DFT results

compound  symmetry  theory  states at the Fermi level [per eV per atom]
Sc2InSn2  P4/mbm  DFT (r2SCAN)  0.62
CaPdBi  F-43m  r2SCAN+rVV10  0.71
CrN2Se2  C2/m  r2SCAN+rVV10  0.082
LaRh3Sb2  C2/m  DFT (r2SCAN)  0.31
MnPd6Ga5  Cmmm  DFT (r2SCAN)  0.34
VNiSb2  Pnma  DFT (r2SCAN)  0.43
BaMgAg4In2  R-3m  DFT (r2SCAN)  0.46
BaLaRh2In4  Amm2  DFT (r2SCAN)  0.37
CaPt3B  P-6m2  DFT (r2SCAN)  0.14
Hf4FeBi2  I4/mcm  DFT (r2SCAN)  0.58
Y2GeSi  Amm2  DFT (r2SCAN)  0.45
Sr2Au6Ge3  P-62m  DFT (r2SCAN)  0.42
Ni8Sn  I4/mmm  DFT (r2SCAN)  1.03
K2YUS4  P2/m  r2SCAN+rVV10  0.098
Ba4CaAl5Sn  P-6m2  DFT (r2SCAN)  0.22
YPt4Ag  F-43m  DFT (r2SCAN)  0.79